Computed values

r2SCAN run on Ni3Si (space group Pm-3m) finished: mass per unit volume = 8.15 g/cm3, energy relative to competing phases = -19 meV per atom, cohesive energy per atom = 5.09 eV per atom, N(EF) = 0.51 per eV per atom [lab value: density 7.9 g/cm³ (cubic)]
r2SCAN+rVV10 run on a-Si–Al–Ti–O (17.9 at.% Si, 14.3 at.% Al, 3.6 at.% Ti and 64.3 at.% O) (remark: a learned potential made the glass) finished: dens. = 2.73 g/cm3